Simulation summary

RbTaSI₂Cl₂ (C2, #5) was studied in PBEsol, where its unit cell volume (Z = 2) equals 478.2 Å³. Within PBEsol, TaSnSi (P3₂12, #153) is found to have a unit cell volume of 155.6 Å³, a number of atoms in the cell of 9 and a volume per atom of 17.29 Å³. Ti₆BSb₂ (P6̄2m, #189) was studied in rev-vdW-DF2, where its unit cell volume equals 148.9 Å³ and its number of formula units Z equals 1. La₅Sb₄S (R3̄m, #166) was studied in r²SCAN+rVV10, where its unit cell volume (hexagonal axes) equals 983.1 Å³ and its number of atoms in the cell equals 30. NaZrS₂ (P6₃/mmc, #194) was studied in PBE, where its unit cell volume equals 159.7 Å³ and its number of atoms in the cell equals 8. Within r²SCAN+SOC, Li2InCl3 (Immm) is found to have a unit cell volume of 268.2 Å³ and a number of atoms in the cell of 12. matlockite (PbFCl) (P4/nmm, #129) was studied in PBE, where its unit cell volume equals 127.5 Å³ and its number of formula units Z equals 2. Within AM05, SrCaSe₄ (C2, #5) is found to have a unit cell volume (12 atoms) of 323.6 Å³. Within PBE, Mg₃SSeTe (P3m1, #156) is found to have a unit cell volume (Z = 1) of 167.1 Å³. Within PET-MAD-S 1.6 (machine-learned potential), InPd4BiSb2 (Imm2) is found to have a unit cell volume of 336.5 Å³ and a number of formula units Z of 2. Within PBE, B₂SbAs (P4̄m2, #115) is found to have a unit cell volume (Z = 1) of 64.26 Å³ and a volume per atom of 16.06 Å³. Within r²SCAN+U, Bi₃CuO₆ (P2/m, #10) is found to have a unit cell volume (10 atoms) of 146.0 Å³ and a volume per atom of 14.60 Å³. Within r²SCAN, Y₂ScGaN₄ (R3m, #160) is found to have a unit cell volume (hexagonal axes, 24 atoms) of 299.5 Å³. Ti₄GeN₃ (P6₃/mmc, #194) was studied in r²SCAN, where its unit cell volume equals 177.6 Å³ and its number of atoms in the cell equals 16. Within r²SCAN, AlTiTaN₄ (P2₁/c, #14) is found to have a unit cell volume (28 atoms) of 305.2 Å³ and a volume per atom of 10.90 Å³. Within r²SCAN+rVV10, AlVSeS₃ (C2/m, #12) is found to have a unit cell volume of 517.0 Å³ and a number of atoms in the cell of 24. Within r²SCAN, BeHgS₂ (P4̄m2, #115) is found to have a unit cell volume of 78.24 Å³ and a number of formula units Z of 1. Within SevenNet-l3i5+D3(BJ) (machine-learned potential), Sc₂Ge₄TaNbO₁₆ (C2, #5) is found to have a unit cell volume of 488.6 Å³ and a number of atoms in the cell of 48. Cs₂HgMnCl₆ (Fm3̄m, #225) was studied in r²SCAN+U, where its unit cell volume (40 atoms) equals 1140 Å³ and its volume per atom equals 28.49 Å³. Within PBEsol, PbCdSn₂Te₄ (C2/m, #12) is found to have a unit cell volume of 489.6 Å³ and a number of atoms in the cell of 16. Within PBEsol, Zr3Co2Ga3 (P-62m) is found to have a unit cell volume (8 atoms) of 130.2 Å³. B₂NSb (R3m, #160) was studied in PET-OMat-S (machine-learned potential), where its unit cell volume (hexagonal axes, 12 atoms) equals 145.6 Å³ and its volume per atom equals 12.13 Å³. Within r²SCAN, LaZn₃P₃ (Pnma, #62) is found to have a unit cell volume of 546.6 Å³ and a number of atoms in the cell of 28. In₄AsP₂Te (Cmmm, #65) was studied in HSE06, where its unit cell volume (16 atoms) equals 372.0 Å³.